First-principles data

B14 Ce3 [No. 65] / PBE / volume of the conventional unit cell (34 atoms): 358.7 Å³
Au2 Fe1 Rh1 [No. 99] / r²SCAN / cell volume: 62.08 Å³ / number of formula units Z: 1
Ni1 Pd1 Si2 [No. 26] / PBE / unit cell volume (Z = 2): 109.0 Å³ / volume per atom: 13.62 Å³
C1 Fe2 Zr1 [No. 225] / PBEsol / unit cell volume (16 atoms): 174.2 Å³